Calculated properties

Te2SO7 (space group Pmn21) by DFT (r2SCAN) => Fröhlich α for holes 4.8, electron Fröhlich coupling constant 4.0
thortveitite-type In2Si2O7 by DFT (r2SCAN) => Fröhlich α for holes 6.9, electron Fröhlich coupling constant 1.8